With HSE06, we obtain for Mg4PtF12 (P21212) a computed VBM–CBM gap of 4.56 eV.
With r2SCAN, we obtain for tetragonal Ti5VZn2 (I4/mmm, #139) a density ρ of 5.43 g/cm3.
Calculations on a lead dopant on an aluminum site in cubic ZrNiCuAl (F-43m, #216) (1 out of 8) with TM (remark: doubtful: it includes the strain energy of another functional's geometry) yield an energy of substitution of 1.18 eV.
With PET-OMAD-S (machine-learned potential), we obtain for a neutral tantalum-on-tungsten antisite defect (site 2 of 2) in orthorhombic Ti2TaW3N6 (Pmm2, #25) (24-atom cell, chemical potentials of the pure elements) an energy of formation of -1.69 eV.
With r2SCAN, we obtain for monoclinic Ba3WO6 (C2/m, #12) a high-frequency dielectric constant of 4.20, an ionic dielectric constant of 24.3, an index of refraction of 2.05, a linear birefringence of 0.012, a sub-bandgap reflectance of 0.118 and an electronic contribution to the polarizability of 20.9 Å³ per formula unit.
With DD-RSH-CAM, we obtain for a phosphorus-on-indium antisite defect in zincblende InP (F-43m, #216) an emission FWHM at room temperature for hole capture in charge state +1 of 0.32 eV.
Calculations on trigonal BaPdWO6 (P312, #149) with r2SCAN yield an elastic tensor component C11 of 186 GPa, an elastic tensor component C12 of 98.6 GPa, an elastic tensor component C13 of 61.8 GPa, an elastic tensor component C33 of 107 GPa, an elastic tensor component C44 of 33.6 GPa and an elastic tensor component C15 of -14.2 GPa.
Calculations on triclinic AgPdF6 (P-1, #2) with r²SCAN and HSE06 yield a highest polar LO phonon frequency of 647 cm-1.
Calculations on monoclinic CsYCd2Br8 (C2/m, #12) with r²SCAN+rVV10 yield a formation energy from the elements of -1.52 eV atom⁻¹.
With r²SCAN+rVV10, we obtain for triclinic Ti4V4Re2O25 (P-1, #2) a shear modulus of 15 GPa and an elastic modulus (E) of 38 GPa.
With r2SCAN, we obtain for orthorhombic SrNiIn4 (Cmcm, #63) a mean atomic volume of 23.5 Å3/atom.
With r²SCAN shifted to the HSE06 gap, we obtain for orthorhombic AgCuS (Pnma, #62) a refractive index extrapolated to infinite wavelength of 3.07, a high-frequency dielectric constant of 9.45, a refractive index at a wavelength of 589 nm of 3.35, a Δn(λ → ∞) of 0.326, a birefringence at 589 nm of 0.443 and a direct optical absorption onset E_onset at 1 μm⁻¹ of 1.36 eV.